Calculated properties

linzhiite (iron disilicide) by SG4 → lowest optical phonon at the zone centre (negative if imaginary) 229.3 cm⁻¹
As4HfPd4Zr2 (Pm), +2.25% uniaxial strain parallel to [001] by PET-MAD-S 1.6 (machine-learned potential) → volume 18.3 Å³/atom